Simulation summary

Hf2ZrTe3H6 [Cm, #8] by DFT (PBEsol) => average distance from the Zr site to its 6 nearest neighbors 2.131 Å